{"formula": "monoclinic HfO2", "sg": "P2_1/c, no. 14", "case": "Li_i", "xc": "HSE", "remark": "further charges may be stable", "ε(+/0) − Ev [eV]": 5.40, "Ec − ε(+/0) [eV]": 0.31}
{"formula": "4H-SiC", "case": "F_i", "xc": "HSE", "ε(+/-) − Ev [eV]": 0.97, "Ec − ε(+/-) [eV]": 2.18}
{"formula": "alpha-NaFeO2-type SrHfN2", "sg": "R-3m", "case": "Hf on Sr's site", "xc": "HSE", "remark": "further charges may be stable", "ε(2+/+) − Ev [eV]": 1.19, "Ec − ε(2+/+) [eV]": 0.00, "ε(+/0) − Ev [eV]": 1.19, "Ec − ε(+/0) [eV]": 0.00}
{"formula": "TiHf2S6", "sg": "C2/m, no. 12", "case": "V_S, 4i site at (0.37, 0, 0.98)", "xc": "DD-RSH-CAM", "remark": "further charges may be stable", "ε(2+/+) − Ev [eV]": 0.70, "Ec − ε(2+/+) [eV]": 0.81}
{"formula": "ordered In0.5Al0.5P", "sg": "P-4m2, no. 115", "case": "V_Al", "xc": "r2SCAN with HSE06 band edges", "ε(3+/+) − Ev [eV]": 0.26, "Ec − ε(3+/+) [eV]": 2.01, "ε(+/2-) − Ev [eV]": 1.24, "Ec − ε(+/2-) [eV]": 1.03, "ε(2-/3-) − Ev [eV]": 1.32, "Ec − ε(2-/3-) [eV]": 0.95}
{"formula": "cubic W2HfO8", "case": "V_O, site 4a: 0.48 0.48 0.48", "xc": "DD-RSH-CAM", "ε(2+/+) − Ev [eV]": 4.70, "Ec − ε(2+/+) [eV]": 2.79, "ε(+/0) − Ev [eV]": 6.01, "Ec − ε(+/0) [eV]": 1.47}
{"formula": "BeZn3Se4", "sg": "P-43m, no. 215", "case": "N_Se", "xc": "r2SCAN with HSE06 band edges", "ε(0/-) − Ev [eV]": 0.15, "Ec − ε(0/-) [eV]": 2.84}
{"formula": "a-La2O3", "case": "O_i, mean of the individual site values", "xc": "HSE", "remark": "this method failed its lab check; a learned potential made the glass", "ε(0/2-) − Ev [eV]": 1.58, "Ec − ε(0/2-) [eV]": 3.15}
{"formula": "ordered GaAs0.25P0.75", "sg": "P-43m, no. 215", "case": "O_P", "xc": "r2SCAN with HSE06 band edges", "ε(+/-) − Ev [eV]": 1.08, "Ec − ε(+/-) [eV]": 0.86}
{"formula": "zinc-blende MgSe", "case": "Br_Se", "xc": "r2SCAN+rVV10 with HSE06 band edges", "ε(+/0) − Ev [eV]": 3.60, "Ec − ε(+/0) [eV]": 0.07}
{"formula": "CdAlAsSe", "sg": "R3m", "case": "Se vacancy", "xc": "DD-RSH-CAM", "ε(2+/0) − Ev [eV]": 0.76, "Ec − ε(2+/0) [eV]": 1.58}
{"formula": "PbTi2O6", "sg": "C2/m", "case": "interstitial O", "xc": "r2SCAN with HSE06 band edges", "ε(+/0) − Ev [eV]": 1.84, "Ec − ε(+/0) [eV]": 0.39}
{"formula": "3R-WS2", "sg": "R3m, no. 160", "case": "S_W", "xc": "r2SCAN+rVV10 with HSE06 band edges", "ε(0/-) − Ev [eV]": 0.75, "Ec − ε(0/-) [eV]": 0.86, "ε(-/2-) − Ev [eV]": 1.30, "Ec − ε(-/2-) [eV]": 0.31}
{"formula": "cubic perovskite CaCsF3", "case": "Ca_i", "xc": "HSE", "ε(2+/+) − Ev [eV]": 7.84, "Ec − ε(2+/+) [eV]": 1.40}
{"formula": "CaAlO(BO3)", "sg": "Ccc2", "case": "Mg on Al's site", "xc": "HSE", "remark": "further charges may be stable", "ε(0/-) − Ev [eV]": 1.36, "Ec − ε(0/-) [eV]": 5.23}
{"formula": "ThOSe", "sg": "P4/nmm, no. 129", "case": "Se_i", "xc": "r2SCAN with HSE06 band edges", "remark": "further charges may be stable", "ε(2+/0) − Ev [eV]": 0.35, "Ec − ε(2+/0) [eV]": 1.26}
{"formula": "CdCON2H4Cl2", "sg": "P-1, no. 2", "case": "V_N", "xc": "DD-RSH-CAM", "remark": "further charges may be stable", "ε(+/0) − Ev [eV]": 5.89, "Ec − ε(+/0) [eV]": 1.47}
{"formula": "Sn6SiO8", "sg": "F-43m, no. 216", "case": "V_O, 16e site (0.9, 0.9, 0.9)", "xc": "HSE", "remark": "further charges may be stable; The perfect crystal gains by a distortion that a defect or a carrier set off in another calculation, so it is probably unstable at 0 K, and these numbers are for the undistorted form", "ε(2+/+) − Ev [eV]": 0.80, "Ec − ε(2+/+) [eV]": 1.41, "ε(+/0) − Ev [eV]": 0.86, "Ec − ε(+/0) [eV]": 1.34, "ε(0/2-) − Ev [eV]": 2.00, "Ec − ε(0/2-) [eV]": 0.20}
{"formula": "Te2O3F2", "sg": "P-1, no. 2", "case": "O_i", "xc": "HSE", "remark": "further charges may be stable", "ε(2+/0) − Ev [eV]": 1.51, "Ec − ε(2+/0) [eV]": 3.15}
{"formula": "beta-Si3N4", "case": "B_Si-Si_N pair", "xc": "r²SCAN", "remark": "B_Si–Si_N(0) can rearrange into a lower defect; B_Si–Si_N can rearrange into a lower defect", "ε(+/0) − Ev [eV]": 1.16}
{"formula": "HfSiO4", "sg": "I41/amd", "case": "Y on Hf's site next to Y on Hf's site", "xc": "HSE", "ε(0/-) − Ev [eV]": 0.51, "Ec − ε(0/-) [eV]": 6.73, "ε(-/2-) − Ev [eV]": 0.79, "Ec − ε(-/2-) [eV]": 6.45}
{"formula": "Ca3Al2O6", "sg": "I4/mmm", "case": "O vacancy, site 8g at 0 0.5 0.08", "xc": "r2SCAN with HSE06 band edges", "ε(-/2-) − Ev [eV]": 4.11, "Ec − ε(-/2-) [eV]": 0.10}
{"formula": "GaLaOS2", "sg": "Pbcm, no. 57", "case": "V_La", "xc": "HSE", "ε(-/3-) − Ev [eV]": 1.18, "Ec − ε(-/3-) [eV]": 1.86}
{"formula": "bixbyite In2O3", "case": "C_O-V_O pair", "xc": "HSE", "remark": "the host may rearrange around C_O–v_O(+4)", "ε(4+/0) − Ev [eV]": 2.16, "Ec − ε(4+/0) [eV]": 0.44}
{"formula": "KAuS5", "sg": "Ibam", "case": "N on S's site, site 8j at 0.07 0.16 0", "xc": "HSE", "ε(+/0) − Ev [eV]": 0.93, "Ec − ε(+/0) [eV]": 1.68, "ε(0/-) − Ev [eV]": 1.62, "Ec − ε(0/-) [eV]": 1.00}
{"formula": "m-ZrO2", "case": "Si_Zr-Y_Zr pair", "xc": "r²SCAN", "remark": "some electrons of Si_Zr–Y_Zr(-3) may be the host's own", "ε(-/3-) − Ev [eV]": 4.33}
{"formula": "Bi2O6S", "sg": "C2/c, no. 15", "case": "N_O, 8f (0.09, 0.36, 0.78)", "xc": "r2SCAN with HSE06 band edges", "remark": "further charges may be stable", "ε(0/-) − Ev [eV]": 0.94, "Ec − ε(0/-) [eV]": 3.10}
{"formula": "In2CaO4", "sg": "Fd-3m, no. 227", "case": "V_O", "xc": "r2SCAN with HSE06 band edges", "remark": "further charges may be stable", "ε(2+/+) − Ev [eV]": 2.10, "Ec − ε(2+/+) [eV]": 1.46, "ε(+/0) − Ev [eV]": 2.65, "Ec − ε(+/0) [eV]": 0.91}
{"formula": "Cu2Al2SeS3", "sg": "C2", "case": "Cu vacancy", "xc": "r2SCAN with HSE06 band edges", "ε(0/-) − Ev [eV]": 0.16, "Ec − ε(0/-) [eV]": 2.69}
{"formula": "Ga2Si2O7", "sg": "P21/c", "case": "Si on Ga's site", "xc": "DD-RSH-CAM", "remark": "further charges may be stable", "ε(+/0) − Ev [eV]": 6.90, "Ec − ε(+/0) [eV]": 1.12}
{"formula": "HfI4", "sg": "C2/c", "case": "interstitial Hf", "xc": "r2SCAN+rVV10 with HSE06 band edges", "remark": "further charges may be stable", "ε(+/0) − Ev [eV]": 2.09, "Ec − ε(+/0) [eV]": 0.77, "ε(0/-) − Ev [eV]": 2.49, "Ec − ε(0/-) [eV]": 0.38}
{"formula": "beta-ZrNBr", "case": "Zr_i", "xc": "HSE", "ε(4+/3+) − Ev [eV]": 0.79, "Ec − ε(4+/3+) [eV]": 1.58}